{"compound": "Ni4Pt5", "space_group": "C2/m", "system": "(11-3) surface", "method": "DFT-r2SCAN", "remark": "on (11−3), O next to Ni, H to Pt", "r2SCAN H2O* dissociation barrier [eV]": 0.86, "kinetic barrier to dissociative adsorption of H2O gas with the r2SCAN meta-GGA [eV]": 0.20, "H2O dissociation TS energy (r2SCAN) [eV]": 0.2}